Crystal & Space group & System & Method & Remark & Result \\
\hline
CaMn3N3 & P2_1/m & - & r2SCAN & - & net spin moment 0.00 μB/atom \\
Mg2GaAl & P4/mmm & - & r2SCAN & - & width of the energy range where the principal components of Re ε differ in sign 0.00 eV; average interband ε₂ between 800 and 2500 nm 28 \\
Y2Ag3Ga & Pmm2 & - & r2SCAN & - & Y 4d electron count per atom (filled states) 2.1; centre of gravity of the occupied Y 4d states with respect to the Fermi energy -2.17 eV; Ag 4d electron count per atom (filled states) 9.7; centre of gravity of the occupied Ag 4d states with respect to the Fermi energy -5.16 eV; Ga 4s electron count per atom (filled states) 1.3; centre of gravity of the occupied Ga 4s states with respect to the Fermi energy -6.44 eV \\
Ca2Cu2Sn & C2/c & - & r2SCAN & - & Ca 3d partial density of states at the Fermi level per eV per Ca atom 0.27; Cu 3d partial density of states at the Fermi level per eV per Cu atom 0.036; Sn 5s partial density of states at the Fermi level per eV per Sn atom 0.017; Sn 5p partial density of states at the Fermi level per eV per Sn atom 0.17 \\
HfAuAg & P4/mmm & (110) surface, 7.5 Å film & PBEsol & - & electronic DOS in a window of about ±0.2 eV centered on the Fermi energy 0.601 states/eV per atom \\
Yb4Bi3O12 & P1 & - & r2SCAN & - & volume 13.9 Å³/atom \\
TeO3 & R-3c & C on the O site (C_O), in equilibrium with the phases into which the crystal would decompose & r2SCAN with HSE06 band edges & further charges may be stable & E_f(q = -2, EF = E_VBM) 13.68 eV \\
Sr11CaGdBi11Cu12S36 & Pm & - & HSE06 & - & calculated VBM–CBM gap 2.25 eV \\
SbAsTe3 & R3m & - & rev-vdW-DF2 & - & calculated band gap Eg of an isolated single layer 0.66 eV \\
SrIr2Al2 & P4/nmm & - & r2SCAN & - & interband part of Im ε(ω) at a photon energy of 3 eV 13; interband part of Im ε(ω) at a photon energy of 5 eV 4.7 \\
La3RuIn & P-1 & - & r2SCAN & - & ⟨V_Bader⟩(La) 27.3 Å³; ⟨V_Bader⟩(Ru) 26.5 Å³; ⟨V_Bader⟩(In) 38.5 Å³ \\
FeIn2O4 & I41/amd & - & r2SCAN+U & - & Fe 3d electron count per atom (filled states) 6.2; normalized first moment of the occupied Fe 3d projected density of states about the VBM -3.59 eV; In 5s electron count per atom (filled states) 0.5; normalized first moment of the occupied In 5s projected density of states about the VBM -6.25 eV; In 5p electron count per atom (filled states) 0.7; normalized first moment of the occupied In 5p projected density of states about the VBM -4.64 eV \\
coesite (SiO2) & C2/c & Al on Si's site, site 8f at 0.22 0.41 0.46 & r2SCAN with HSE06 band edges & further charges may be stable & photoluminescence linewidth at 300 K for recombination of a conduction-band electron with the defect in charge state 0 0.88 eV \\
Ru2CuNiAl4 & P4mm & - & r2SCAN & - & calculated VBM–CBM gap 0.00 eV \\
C49 HfGe2 & - & -1.5% biaxial strain in the (001) plane & HSE06 & - & electronic DOS in a window of about ±0.2 eV centered on the Fermi energy 0.257 states/eV per atom; energy relative to the unstrained structure 5.183 meV/atom; half-trace of the in-plane stress tensor (compression negative) -3.175 GPa \\
ZnGeN2 & Pna21 & temperature: 300 & Boltzmann equation in PET-MAD, on a structure that the potential relaxed and DFT didn't & - & κC/(κP + κC) at 300 K (phonon BTE, ML potential) 0.40 %; proportion of heat-carrying phonon scattering due to 4-phonon interactions at 300 K (Peierls-Boltzmann equation, machine-learning force field) 3.5 %; phonon mean free path at 50% cumulative lattice thermal conductivity at 300 K (BTE, machine-learning potential) 451.0 nm; phonon thermal conductivity along a at 300 K from the BTE with MLIP force constants 66.56 W m-1 K-1; κL along b at 300 K (BTE, MLIP) 63.39 W m-1 K-1; lattice thermal conductivity along [001] at 300 K obtained by solving the BTE with MLIP force constants 70.65 W m-1 K-1 \\
Ca2Au6Sn & P-3m1 & - & r2SCAN & - & density of states at the Fermi level with spin-orbit coupling 0.32 per eV per atom \\
Zr2In2Si3Te & Cmcm & - & r2SCAN+rVV10 & - & enthalpy of formation -0.59 eV per atom \\
Li2LaAcSi2 & P-3m1 & - & r2SCAN & - & density of states at the Fermi level with spin-orbit coupling 0.10 per eV per atom \\
Y2Rh3PtIn2 & P3m1 & - & r2SCAN & - & free-carrier plasma frequency 3.74 eV; rms Fermi velocity ⟨v_F²⟩^(1/2) 4.49 ×10⁵ m/s; ρ0λ product 17.2 ×10⁻¹⁶ Ω m²; minimum plasma energy ħω_p 3.06 eV; maximum Drude plasma frequency 4.04 eV; product of bulk resistivity and mean free path (ρ0λ) along the optimal axis 15.7 ×10⁻¹⁶ Ω m² \\
CuCo2Se4 & C2/m & - & r2SCAN & - & absorption cross section per unit volume of a small sphere in water from 400 to 700 nm 19 μm²/μm³; absorption cross section per unit volume of a small sphere in water from 700 to 1350 nm 5.6 μm²/μm³ \\
Co5B2P & I4/mcm & - & r2SCAN & - & crystal density 7.89 g/cc \\
MgPt9Sb2 & P4/mmm & - & r2SCAN & - & shear modulus of elasticity 54.2 GPa; Young's modulus of elasticity 150 GPa; Poisson's ratio 0.38; crystal density 17.4 g/cc; modulus of hydrostatic compression 205 GPa; universal anisotropy index A^U 0.28 \\
Zr2Rh3Si & R-3m & - & PBEsol+DMFT & - & max. long-lived d moment (PM state) 0.031 Bohr magnetons; maximum short-time (τ = 0) d-shell moment 1.222 Bohr magnetons; m*/m_band 1.036 \\
Ba2TiS4 & Pnma & - & r2SCAN & - & shear modulus of elasticity 11 GPa; Young's modulus of elasticity 29 GPa \\
Hf2Pd3Ag & P4mm & +1% uniaxial strain along [001] & PBEsol & - & softest optical mode frequency at q = 0 (negative if unstable) 79.13 1/cm \\
C4H9NOS2 & P-1 & - & r2SCAN+rVV10 & - & elastic stiffness C45 -2.4 GPa; elastic stiffness C46 2.2 GPa; elastic stiffness C56 -1.7 GPa \\
YPt3 & P6_3/mmc & - & r2SCAN & - & reflectance dip wavelength 670 nm; reflectance at the dip 46 % \\
KP7 & Pbcm & - & r2SCAN+rVV10 & - & E_hull 13 meV/atom; cohesive energy Ec 3.44 eV per atom; crystal density 2.24 g/cc \\
Pt2AuZn4(110) & Cmmm & Zn termination above Pt & r2SCAN & - & workfunction 4.67 eV \\
Cs2CeScSe4 & P-3m1 & - & r2SCAN+rVV10 & - & density of states effective mass for electrons 1.2 m_0; NC (300 K) 3.2e+19 cm^-3; energy separation to the next conduction band of the same spin 0.19 eV; energy distance to the bottom of the conduction band of opposite spin 0.04 eV; effective mass of a hole (m*h) 28 m_0; hole DOS effective mass 11 m_0 \\
Cu2ZnSiTe2Se2 & C2 & - & perturbation theory (r2SCAN) & - & ε_inf specified in the AMSET settings 9.8 \\